- Mg$_3$S$_2$Se (No. 156): DFT-PBEsol volume of the conventional unit cell (Z = 1) 142.1 Å³
- niobium(IV) oxide (No. 14): DFT-r2SCAN volume of the conventional unit cell (Z = 4) 140.6 Å³
- ZrFe$_2$Ir$_5$ (No. 139): DFT-r2SCAN volume of the conventional unit cell 230.4 Å³, number of atoms in the cell 16, volume per atom 14.40 Å³
- Fe$_6$NiGa$_2$ (No. 71): DFT-r2SCAN volume of the conventional unit cell (18 atoms) 218.5 Å³
- Cs2PbCl2I2 (I4/mmm): DFT-PBEsol volume of the conventional unit cell (Z = 2) 596.7 Å³
- AlB$_7$N$_8$ (No. 8): r2SCAN+D3(BJ) volume of the conventional unit cell (Z = 2) 305.7 Å³
- Lu$_5$Re$_2$O$_{12}$ (No. 12): DFT-r2SCAN volume of the conventional unit cell 474.2 Å³, number of formula units Z 2, volume per atom 12.48 Å³
- Hf5Zr4C (P-3m1): DFT-r2SCAN volume of the conventional unit cell 210.8 Å³, number of atoms in the cell 10, volume per atom 21.08 Å³